Simulation summary

[r2SCAN+rVV10 with independent particles and HSE06's gap, where absorption reaches 1 per μm] chalcostibite CuSbS2 (remark: by direct transitions alone, 0.11 eV above the indirect gap): photon energy at which absorption reaches 1 per μm = 1.73 eV
[r2SCAN with independent particles and HSE06's gap, where absorption reaches 1 per μm] Rb2SbF5 (space group Cmcm), gap: HSE06, wavelength: 589, thickness: 500 (remark: by direct transitions alone, 0.07 eV above the indirect gap): photon energy at which absorption reaches 1 per μm = 6.11 eV